Simulation summary

Calculations on orthorhombic Ga3Al2AsSb4 in Imm2, #44 with PET-OMAD-S (machine-learned potential) yield a unit cell volume of 550.1 Å³ and a number of formula units Z of 2.

Calculations on tetragonal AcOsSi3 in I4mm, #107 with r2SCAN yield a cell volume of 192.2 Å³ and a number of atoms in the cell of 10.

Calculations on GaAl2BAs4 in Pm with PET-OMAD-S (machine-learned potential) yield a cell volume V (Z = 1) of 162.1 Å³.

Calculations on tetragonal InPbTe2 in P4/mmm, #123 with r2SCAN yield a unit cell volume of 131.4 Å³ and a number of formula units Z of 1.

With r2SCAN+rVV10, we obtain for trigonal Cs2SnSb2S6 in P-3, #147 a conventional cell volume of 330.7 Å³, a number of formula units Z of 1 and a volume per atom of 30.06 Å³.

With r2SCAN, we obtain for rhombohedral La6UO12 in R-3, #148 a unit-cell volume (hexagonal axes) of 950.3 Å³ and a number of atoms in the cell of 57.

Calculations on tetragonal TiNbPt6 in P4/mmm, #123 with r2SCAN+SOC yield a unit cell volume of 122.9 Å³ and a number of formula units Z of 1.

Calculations on tetragonal ordered GaP0.5As0.25Sb0.25 in I-4, #82 with GFN1-xTB (tight binding) yield a unit cell volume (16 atoms) of 388.0 Å³.

With HSE06, we obtain for HfZrTi2V2Ru2 in P-4m2 a conventional cell volume (8 atoms) of 132.5 Å³ and a volume per atom of 16.56 Å³.

With PBE, we obtain for monoclinic Nb6C5 in C2/m a unit cell volume (22 atoms) of 269.2 Å³ and a volume per atom of 12.24 Å³.

Calculations on cubic Sc3AlN4 in Pm-3m, #221 with r2SCAN+rVV10 yield a volume of the conventional unit cell of 86.02 Å³ and a number of formula units Z of 1.

With PBEsol, we obtain for orthorhombic MgCrB4 in Pbam, #55 a volume of the conventional unit cell of 208.8 Å³ and a number of formula units Z of 4.

With r2SCAN+U, we obtain for trigonal CsKMoF6 in P-31c, #163 a cell volume V of 408.1 Å³ and a number of atoms in the cell of 18.

Calculations on delta-Ni2Al3 in P-3m1, #164 with PET-OMat-S (machine-learned potential) yield a unit-cell volume of 69.02 Å³, a number of atoms in the cell of 5 and a volume per atom of 13.80 Å³.

With PBEsol, we obtain for orthorhombic CaSnS3 in Pnma, #62 a unit-cell volume of 438.5 Å³ and a number of atoms in the cell of 20.

Calculations on chalcopyrite ZnGeP2 with PBEsol yield a cell volume (Z = 4) of 315.1 Å³.

With TPSS, we obtain for tetragonal NbRuSi in P4/nmm, #129 a unit-cell volume (Z = 2) of 90.98 Å³ and a volume per atom of 15.16 Å³.

Calculations on monoclinic La3NiO6 in P2/m, #10 with r2SCAN yield a unit cell volume of 148.6 Å³ and a number of atoms in the cell of 10.

Calculations on cubic ordered Cd0.75Zn0.25Te in P-43m, #215 with PBE yield a unit cell volume of 276.3 Å³ and a number of atoms in the cell of 8.

Calculations on L21 Co2FeGa with PBE yield a cell volume (16 atoms) of 187.0 Å³.

With PBE, we obtain for cubic Cu2AuAl in Fm-3m, #225 a unit cell volume (16 atoms) of 226.8 Å³.

Calculations on Ba2OFCl in Cmme with PBE yield a cell volume V (Z = 4) of 545.3 Å³ and a volume per atom of 27.26 Å³.

Calculations on monoclinic Y6Sb3Te2Se in C2/m, #12 with HSE06 yield a cell volume V of 680.6 Å³, a number of atoms in the cell of 24 and a volume per atom of 28.36 Å³.

Calculations on LiZnP in P4/nmm with r2SCAN yield a volume of the unit cell of 96.00 Å³, a number of formula units Z of 2 and a volume per atom of 16.00 Å³.

Calculations on monoclinic Ta2Sn2S6TeSe in Cm, #8 with PBEsol yield a conventional cell volume of 582.9 Å³ and a number of formula units Z of 2.

With r2SCAN, we obtain for tetragonal Y3Pt5Se in P4/nmm, #129 a cell volume of 356.2 Å³, a number of formula units Z of 2 and a volume per atom of 19.79 Å³.

With r2SCAN+U+rVV10, we obtain for monoclinic PdV2O6 in C2/c, #15 a volume of the conventional unit cell (Z = 4) of 489.2 Å³ and a volume per atom of 13.59 Å³.

Calculations on rhombohedral In5GaNP4As in R3, #146 with r2SCAN yield a volume of the conventional unit cell (hexagonal axes, 36 atoms) of 835.5 Å³.

With r2SCAN, we obtain for BaFe2As2 in I4/mmm a unit-cell volume of 215.2 Å³ and a number of atoms in the cell of 10.

With r2SCAN, we obtain for CaZr4N5 in I4/m a conventional cell volume (20 atoms) of 247.0 Å³ and a volume per atom of 12.35 Å³.

With r2SCAN, we obtain for Li3Ca2OsO6 in C2/m a unit cell volume of 269.3 Å³ and a number of formula units Z of 2.

With r2SCAN, we obtain for orthorhombic Cs2BaS2 in Ibam, #72 a cell volume of 891.8 Å³ and a number of formula units Z of 4.